| Compound | Space group | System | Method | Result |
|---|---|---|---|---|
| TlInTeO6 | P321, no. 150 | - | HSE | calculated band-gap energy 2.03 eV |
| Ba4Fe3MoO12 | P4/mmm, no. 123 | - | r2SCAN+U shifted to the HSE06 gap | refractive index at 589 nm (E ⊥ c) 2.28; c-axis refractive index at 589 nm 2.60 |
| Zr2Co3 | Immm, no. 71 | - | r²SCAN | N_4d(EF) of Zr in states/(eV·Zr atom) 0.86; N_3d(EF) of Co in states/(eV·Co atom) 0.70 |
| AlInP2 (001) (P-4m2) [zincblende (100)]/NaCl (100) (Fm-3m) interface | - | - | r2SCAN+rVV10 | interface separation energy 0.517 J/m^2; shortest nearest-neighbour distance across the interface 2.98 Å; interfacial dipole 1.22 eV |
| RbNaTeBr6 | P312 | - | HSE | calculated direct band gap 3.374 eV |
| Pb2EuAtF5 | P4/nmm, no. 129 | 151Eu Mössbauer resonance | r²SCAN | isomeric shift of Eu referred to EuF3 -15.7 mm/s; Eu quadrupole coupling constant 5.79 mm/s; electric field gradient Vzz at Eu 4.60 ×10²¹ V/m²; asymmetry parameter of the electric field gradient at Eu 0.00 |
| BaBi | C2/m, no. 12 | - | r2SCAN+rVV10 | Drude plasma frequency 1.23 eV; √⟨v_F²⟩ 3.65 ×10⁵ m/s; ρλ 131 ×10⁻¹⁶ Ω m²; lowest plasma frequency ωp 0.78 eV; maximum plasma frequency 1.50 eV; ρλ along the most favorable axis 97.5 ×10⁻¹⁶ Ω m² |
| La3In2Ge | P-3m1, no. 164 | - | r²SCAN | formation energy -0.68 eV/atom |
| YSc2Mg | P4mm, no. 99 | - | r²SCAN | reflection dip wavelength λ_dip 670 nm; reflectivity at the dip wavelength 50 % |
| GeSi5N8 | F-43m | +0.8% uniaxial strain along [111] | GGA-PBEsol | mean atomic volume 8.6 Å³ per atom |
| ordered Cd0.75Zn0.25S | P-43m, no. 215 | lithium on the zinc site | r2SCAN with HSE06 band edges | zero-phonon transition energy for electron capture by the q = 0 defect 2.09 eV; relaxation energy E_rel (electron capture, initial charge 0) 0.71 eV; average phonon energy for electron capture in charge state 0 20 meV; S (Huang–Rhys, lower bound) for e⁻ capture at q = 0 35.7; classical nonradiative multiphonon (NMP) barrier for electron capture in charge state 0 0.67 eV; PL band maximum ħω_max for radiative capture of a CBM electron in charge state 0 1.38 eV |
| SrCaCuGe3 | Fmmm, no. 69 | - | r²SCAN | N_4d(EF) of Sr in states/(eV·Sr atom) 0.21; N_3d(EF) of Ca in states/(eV·Ca atom) 0.12; N_3d(EF) of Cu in states/(eV·Cu atom) 0.033; N_4s(EF) of Ge in states/(eV·Ge atom) 0.002; N_4p(EF) of Ge in states/(eV·Ge atom) 0.13 |